Computed values

Compound	Symmetry	Case	Method	Result
As3Ge2Sn	C2/m, No. 12	at T = 600 K	r²SCAN+rVV10	cubic forces at classical thermal displacements percent of harmonic 22; four phonon percent of heat carrying phonons scattering 13; tunnelling percent of conductivity 1
B2MnO6Ti	R-3, No. 148	at T = 300 K	r²SCAN+U	cubic forces at classical thermal displacements percent of harmonic 13; four phonon percent of heat carrying phonons scattering 5; tunnelling percent of conductivity 4
Ba2H6Ru	Fm-3m, No. 225	at T = 300 K	DFT-r2SCAN	cubic forces at classical thermal displacements percent of harmonic 19
beryllium oxide	P42/mnm, No. 136	at T = 600 K	DFT-r2SCAN	cubic forces at classical thermal displacements percent of harmonic 18; four phonon percent of heat carrying phonons scattering 10; tunnelling percent of conductivity 1